Simulation summary

tetragonal Ga2Mg8PbSn in No. 139 by MS-PBEl -> conventional cell volume (Z = 2) 597.0 Å³
orthorhombic K2RbTe3 in No. 63 by r²SCAN+rVV10 -> cell volume (Z = 4) 1014 Å³, volume per atom 42.23 Å³
Zn2P2S6 in C2/c by r²SCAN+rVV10 -> unit cell volume (160 atoms) 3544 Å³
monoclinic AuCuIn2Sn6 in No. 5 by DFT-PBE -> unit cell volume (Z = 2) 516.2 Å³, volume per atom 25.81 Å³
CsAgOsCl6 in C2 by r²SCAN+rVV10 -> conventional cell volume 566.6 Å³, number of atoms in the cell 18
monoclinic ordered Ge0.5Si0.5O2 in No. 5 by DFT-PBEsol -> cell volume (24 atoms) 400.3 Å³
tetragonal Fe2Si2Tb in No. 139 by DFT (r2SCAN) -> unit-cell volume (10 atoms) 156.5 Å³
hexagonal BeCaPt2 in No. 194 by r²SCAN+rVV10 -> volume of the unit cell 141.0 Å³, number of atoms in the cell 8
hexagonal Cu6La2P3 in No. 189 by PET-OMat-S (machine-learned potential) -> unit cell volume (Z = 1) 181.1 Å³, volume per atom 16.47 Å³
orthorhombic Mg6PdSb in No. 38 by PET-OMat-S (machine-learned potential) -> volume of the conventional unit cell (Z = 2) 341.1 Å³, volume per atom 21.32 Å³
hexagonal AsCa2Cu2N in No. 187 by r²SCAN+D3(BJ) -> volume of the unit cell (Z = 1) 98.34 Å³
hexagonal AlB2GaN4 in No. 187 by rev-vdW-DF2 -> cell volume 93.79 Å³, number of formula units Z 1, volume per atom 11.72 Å³
monoclinic CoLa28Pd11 in No. 8 by DFT (r2SCAN) -> conventional cell volume (80 atoms) 2445 Å³
monoclinic CaPb2SnTe4 in No. 10 by DFT-PBEsol -> conventional cell volume 260.1 Å³, number of atoms in the cell 8
hexagonal NScSn in No. 187 by DFT (r2SCAN) -> unit cell volume (Z = 2) 104.7 Å³
Ir2SnGeTe8 in P-1 by DFT-PBEsol -> unit cell volume 314.2 Å³, number of formula units Z 1, volume per atom 26.18 Å³
trigonal Al2Mg2S2Se3 in No. 164 by r²SCAN+rVV10 -> conventional cell volume 197.6 Å³, number of formula units Z 1
monoclinic AlN6Pa2Ta in No. 14 by DFT (r2SCAN) -> unit-cell volume 236.6 Å³, number of formula units Z 2
Zr2Sb in I4/mmm by DFT (r2SCAN) -> unit cell volume (12 atoms) 272.3 Å³
trigonal FSbTa in No. 156 by PBE+D3(BJ) -> unit cell volume (Z = 1) 54.64 Å³, volume per atom 18.21 Å³
rock-salt LuN by vdW-DF-cx -> unit cell volume (Z = 4) 104.8 Å³, volume per atom 13.10 Å³
cubic ClO3Rb in No. 198 by DFT-PBE -> unit cell volume (Z = 4) 447.4 Å³
monoclinic I2N2S in No. 14 by rev-vdW-DF2 -> unit cell volume 546.0 Å³, number of formula units Z 4
tetragonal Ga2IrRuSr in No. 119 by DFT-PBEsol -> volume of the conventional unit cell (Z = 2) 186.9 Å³
rhombohedral Cs3InO6 in No. 155 by DFT (r2SCAN) -> volume of the conventional unit cell (hexagonal axes, Z = 3) 682.5 Å³
hexagonal HgO in No. 186 by r²SCAN+SOC -> unit cell volume 345.2 Å³, number of atoms in the cell 20
hexagonal GePtSi in No. 189 by DFT-PBEsol -> cell volume (Z = 3) 145.4 Å³
monoclinic C4H6O4 in No. 14 by HSE06+D3(BJ) -> conventional cell volume (Z = 2) 271.4 Å³
monoclinic Nb2O6Sr by DFT (r2SCAN) -> unit-cell volume (36 atoms) 477.4 Å³
YOsGeSi in P21/m by DFT (r2SCAN) -> volume of the conventional unit cell (8 atoms) 148.2 Å³
LiZnP in P63mc by DFT (r2SCAN) -> volume of the conventional unit cell (Z = 2) 89.88 Å³
rhombohedral FeRu in No. 166 by DFT (LDA) (remark: not the ground state; doubtful) -> cell volume V (hexagonal axes) 69.61 Å³, number of formula units Z 3